{"formula": "MgCdZn₄Se₆", "sg": "P3m1", "xc": "TASK", "m_e* [m0]": 0.18}